{"compound": "La3IrNSe", "space_group": "P21/m", "method": "r²SCAN+rVV10", "remark": "metallic, and in good metals electrons carry most of the heat", "bulk-to-shear modulus ratio": 2.04, "speed of sound (longitudinal) [km/s]": 3.41, "v_t [km/s]": 1.86, "v_m [km/s]": 2.07, "θ_D [K]": 203, "minimum lattice thermal conductivity [W/(m·K)]": 0.43}
{"compound": "MgRhSi", "space_group": "#62", "method": "r2SCAN meta-GGA", "worst-axis ρ_0λ [×10⁻¹⁶ Ω m²]": 19.9}
{"compound": "SrNiAl9", "space_group": "P63/mmc", "method": "r2SCAN meta-GGA", "single-crystal elastic constant C11 [GPa]": 119, "single-crystal elastic constant C12 [GPa]": 48.2, "single-crystal elastic constant C13 [GPa]": 49.4, "single-crystal elastic constant C33 [GPa]": 179, "single-crystal elastic constant C44 [GPa]": 54.1}
{"compound": "Y4Pd2Ga5", "space_group": "#10", "method": "r2SCAN meta-GGA", "worst-axis ρ_0λ [×10⁻¹⁶ Ω m²]": 25.5}